PBEsol+DMFT at 600 K with a fixed double counting gives L21 Ni2VGa (double counting: fixed, kelvin: 600) a magnetic-ion contribution to the states at the poorer edge of the DMFT gap (0 if there is no gap or a wide band sets it) of 0.0 % and an electronic heat capacity coefficient by DMFT of 9.6 mJ/(mol K²).